SiSeS [P21/c]
functional: r²SCAN+D4
compression modulus: 17 GPa